{"formula": "V₇Ir", "sg": "I4/mmm, No. 139", "xc": "LDA", "unit cell volume [Å³]": 201.9, "number of formula units Z": 2, "volume per atom [Å³]": 12.62}
{"formula": "SnGeO₄", "sg": "P2/c, No. 13", "xc": "r²SCAN", "cell volume V [Å³]": 125.3, "number of atoms in the cell": 12}
{"formula": "TeSe₂", "sg": "P4₁2₁2, No. 92", "xc": "PET-MAD-S 1.6 (machine-learned potential)", "unit-cell volume [Å³]": 372.9, "number of formula units Z": 4, "volume per atom [Å³]": 31.07}
{"formula": "bcc Mo", "xc": "LDA", "cell volume [Å³]": 30.18, "number of atoms in the cell": 2}
{"formula": "TiNiAs", "sg": "P-62m, No. 189", "xc": "r²SCAN+rVV10", "conventional cell volume [Å³]": 122.2, "number of formula units Z": 3}
{"formula": "Sn3Te2Se", "sg": "P-3m1", "xc": "r²SCAN", "cell volume V (Z = 1) [Å³]": 182.8, "volume per atom [Å³]": 30.46}
{"formula": "Sc₄CoPt₂Pd", "sg": "R-3m, No. 166", "xc": "GGA-PBEsol", "cell volume (hexagonal axes) [Å³]": 400.9, "number of atoms in the cell": 24}
{"formula": "SrIn₄Se₇", "sg": "Pmn2₁, No. 31", "xc": "r²SCAN+rVV10", "volume of the unit cell [Å³]": 728.9, "number of atoms in the cell": 24}